AlBeNd3S7 (No. 186) was studied in r2SCAN, where its cell volume V equals 530.9 Å³ and its number of atoms in the cell equals 24.